Simulation summary

1. RhS2O6F2 (space group P-1): r2SCAN+rVV10 net moment 0.00 μB/atom